According to PBE, cesium strontium chloride (CsSrCl3) [Imma] has a total spin moment per formula unit of 0.00 μB.

According to BEEF-vdW, titanium(III) oxychloride (TiOCl) [Pmmn] has a total spin moment per formula unit of 1.00 μB.